NaTcMnAs2 [I-4m2] was studied in r²SCAN, where its saturation magnetisation μ_0M_s equals 0.40 T and its spin polarization ratio at the Fermi level equals -33 %. orthorhombic Ba3Rh intermetallic [Cmcm] was studied in r2SCAN+rVV10, where its saturation magnetisation μ_0M_s equals 0.012 T and its spin polarization ratio at the Fermi level equals 11 %. tetragonal CoScBN [P4/nmm] was studied in r²SCAN, where its saturation magnetisation μ_0M_s equals 0.026 T and its spin polarization ratio at the Fermi level equals -18 %. orthorhombic Y2Co3Ga4 intermetallic [Fmmm] was studied in r²SCAN, where its saturation magnetisation μ_0M_s equals 0.10 T and its spin polarization ratio at the Fermi level equals -23 %. Within r²SCAN, orthorhombic europium iridium boride EuIr2B2 [Fddd] is found to have a saturation magnetisation μ_0M_s of 1.07 T and a spin polarization ratio at the Fermi level of 63 %. cubic perovskite VPbO3 was studied in r2SCAN+U, where its saturation magnetisation μ_0M_s equals 0.20 T and its spin polarization ratio at the Fermi level equals 100 %. tetragonal Ti2RhCu intermetallic [I4/mmm] was studied in r²SCAN, where its saturation magnetisation μ_0M_s equals 0.068 T and its spin polarization ratio at the Fermi level equals -11 %. Ba2LaTeO6 [C2/m] was studied in r²SCAN, where its saturation magnetisation μ_0M_s equals 0.038 T and its spin polarization ratio at the Fermi level equals 19 %. Within r2SCAN+U, Rb4BaPu3O12 [R-3] is found to have a saturation magnetisation μ_0M_s of 0.20 T. Ba4GaAl3 [Pmm2] was studied in r²SCAN, where its saturation magnetisation μ_0M_s equals 0.091 T and its spin polarization ratio at the Fermi level equals -6 %. trigonal manganese titanium telluride MnTi2Te6 [P-3m1] was studied in r2SCAN+rVV10, where its saturation magnetisation μ_0M_s equals 0.15 T and its spin polarization ratio at the Fermi level equals 39 %. Within r²SCAN, orthorhombic V6Mn5Ga intermetallic [Immm] is found to have a saturation magnetisation μ_0M_s of 0.033 T and a spin polarization ratio at the Fermi level of 33 %. Within r2SCAN+U+rVV10, monoclinic sodium lithium vanadium bromide NaLiVBr6 [C2] is found to have a saturation magnetisation μ_0M_s of 0.049 T. monoclinic potassium barium ruthenium oxide KBaRu2O8 [C2/m] was studied in r²SCAN, where its saturation magnetisation μ_0M_s equals 0.16 T and its spin polarization ratio at the Fermi level equals 100 %. Within r2SCAN+U, orthorhombic Fe2SiO4 (ferrous orthosilicate) [Pnma] is found to have a saturation magnetisation μ_0M_s of 0.00 T and a ferromagnetic stabilization energy relative to the lowest competing magnetic order of -15 meV per magnetic atom. Ni15ZnSi4 [P4/mmm] was studied in r²SCAN, where its saturation magnetisation μ_0M_s equals 0.14 T and its spin polarization ratio at the Fermi level equals -65 %. Within r2SCAN+rVV10, tetragonal barium strontium bismuth fluoride Ba2Sr4Bi3F2 [I4/mmm] is found to have a saturation magnetisation μ_0M_s of 0.021 T and a spin polarization ratio at the Fermi level of 62 %. orthorhombic Sc2MgZr5 intermetallic [Amm2] was studied in r²SCAN, where its saturation magnetisation μ_0M_s equals 0.063 T and its spin polarization ratio at the Fermi level equals -16 %. orthorhombic cesium rubidium arsenide CsRbAs [Pmma] was studied in r2SCAN+rVV10, where its saturation magnetisation μ_0M_s equals 0.030 T and its spin polarization ratio at the Fermi level equals -97 %. triclinic W2NI8 [P-1] was studied in r2SCAN+U+rVV10, where its saturation magnetisation μ_0M_s equals 0.031 T and its spin polarization ratio at the Fermi level equals 91 %. cubic nickel copper nitride Ni3CuN [Pm-3m] was studied in r²SCAN, where its saturation magnetisation μ_0M_s equals 0.23 T and its spin polarization ratio at the Fermi level equals -43 %. Within r2SCAN+U, monoclinic V2CuCaBa2F14 [C2/c] is found to have a saturation magnetisation μ_0M_s of 0.13 T. Within r²SCAN, orthorhombic NiRh3 intermetallic [Pmmm] is found to have a saturation magnetisation μ_0M_s of 0.37 T and a spin polarization ratio at the Fermi level of -4 %. Within r2SCAN+rVV10, TlSr2PuBr8 [P2/m] is found to have a saturation magnetisation μ_0M_s of 0.13 T. Within r2SCAN+rVV10, monoclinic rubidium potassium fluoride Rb5KF5 [C2/m] is found to have a saturation magnetisation μ_0M_s of 0.038 T and a spin polarization ratio at the Fermi level of 45 %. Within r2SCAN+U, cubic lithium strontium copper fluoride Li4SrCu3F12 [Im-3] is found to have a saturation magnetisation μ_0M_s of 0.17 T. Within r²SCAN, tetragonal magnesium iron rhodium silicide Mg2FeRh5Si2 [P4/mbm] is found to have a saturation magnetisation μ_0M_s of 0.36 T and a spin polarization ratio at the Fermi level of 0.0 %. Within r²SCAN, tetragonal copper magnesium zinc oxide CuMg6ZnO8 [P4/mmm] is found to have a saturation magnetisation μ_0M_s of 0.078 T and a spin polarization ratio at the Fermi level of -97 %. Within r²SCAN, cubic silver tantalum oxide Ag2Ta2O7 [Fd-3m] is found to have a saturation magnetisation μ_0M_s of 0.16 T and a spin polarization ratio at the Fermi level of -54 %. CsPbCo2Br8 [R-3] was studied in r2SCAN+U+rVV10, where its saturation magnetisation μ_0M_s equals 0.16 T and its spin polarization ratio at the Fermi level equals -2 %. monoclinic rubidium plutonium tin telluride Rb2PuSnTe4 [P2/m] was studied in r2SCAN+rVV10, where its saturation magnetisation μ_0M_s equals 0.18 T and its spin polarization ratio at the Fermi level equals 16 %. Within r²SCAN, Ta4Cr3 [P6/mmm] is found to have a saturation magnetisation μ_0M_s of 0.026 T and a spin polarization ratio at the Fermi level of 5 %.